formula  symmetry  method  remark  result
LiFeW2O8  C2/c  r2SCAN+U  -  unit cell volume 521.8 Å³; number of atoms in the cell 48
RhPt2Al2  C2/m  MACE-MPA-0 (machine-learned potential)  -  unit cell volume (10 atoms) 154.6 Å³
CaMg<sub>2</sub>As<sub>2</sub>O<sub>8</sub>  R-3  hybrid DFT (HSE06)  -  unit cell volume (hexagonal axes, 39 atoms) 458.5 Å³
Zn3S2Se  Cc  DFT (LDA)  -  unit cell volume 465.4 Å³; number of atoms in the cell 24
Mo<sub>2</sub>SSe<sub>3</sub>  P3m1  GFN1-xTB (tight binding)  doubtful: it relaxed to a cell whose proportions differ from the given one's by over 8%  unit cell volume (6 atoms) 117.6 Å³
GeSi<sub>5</sub>  Imm2  DFT-PBEsol  -  unit cell volume (Z = 2) 245.0 Å³
La<sub>2</sub>Zr<sub>3</sub>O<sub>9</sub>  C2/m  r2SCAN+rVV10  -  unit cell volume 824.3 Å³; number of atoms in the cell 56; volume per atom 14.72 Å³
BaPtAl<sub>3</sub>  I4mm  DFT (r2SCAN)  -  unit cell volume 221.9 Å³; number of formula units Z 2
NbV<sub>3</sub>N<sub>5</sub>  Cm  DFT-PBEsol  -  unit cell volume (18 atoms) 170.5 Å³; volume per atom 9.470 Å³
CuSn<sub>4</sub>  Ccce  SOGGA  -  unit cell volume 458.1 Å³; number of atoms in the cell 20
V3Te  Pm-3m  DFT-PBEsol  -  unit cell volume 58.40 Å³; number of atoms in the cell 4; volume per atom 14.60 Å³
tetragonal lanthanum oxyfluoride  -  DFT-PBEsol  -  unit cell volume (6 atoms) 94.32 Å³; volume per atom 15.72 Å³
B8 aluminum arsenide  -  PET-OMAD-S (machine-learned potential)  -  unit cell volume 72.08 Å³; number of atoms in the cell 4; volume per atom 18.02 Å³
In<sub>2</sub>AlAs<sub>3</sub>  I-4m2  revTPSS  -  unit cell volume 318.3 Å³; number of formula units Z 2
CsTlNaYCl6  F-43m  DFT (r2SCAN)  -  unit cell volume 1200 Å³; number of formula units Z 4; volume per atom 30.00 Å³
MnNiP2  P-3m1  SevenNet-l3i5 (machine-learned potential)  -  unit cell volume 50.13 Å³; number of formula units Z 1
B<sub>2</sub>NP  R3m  DFT-PBE  -  unit cell volume (hexagonal axes, 12 atoms) 106.3 Å³
tritungsten carbide  Pnma  DFT (r2SCAN)  -  unit cell volume (16 atoms) 208.8 Å³
Ba<sub>6</sub>SrCuSn<sub>8</sub>O<sub>24</sub>  Amm2  DFT-PBEsol  -  unit cell volume 1114 Å³; number of formula units Z 2
Cs3TaTe4  P-421c  DFT-PBE  -  unit cell volume 815.7 Å³; number of atoms in the cell 16
SrRuTaO<sub>6</sub>  P312  DFT (r2SCAN)  -  unit cell volume (9 atoms) 127.3 Å³; volume per atom 14.14 Å³
LiHg<sub>2</sub>BSe<sub>4</sub>  I-4  PET-MAD-S 1.6 (machine-learned potential)  -  unit cell volume 369.8 Å³; number of atoms in the cell 16
ZnPtO<sub>2</sub>  P4<sub>2</sub>/m  DFT (r2SCAN)  -  unit cell volume 197.8 Å³; number of formula units Z 4; volume per atom 12.36 Å³
Nb<sub>5</sub>Mn<sub>4</sub>Ni  P4/mmm  DFT-PBEsol  -  unit cell volume 139.0 Å³; number of atoms in the cell 10; volume per atom 13.90 Å³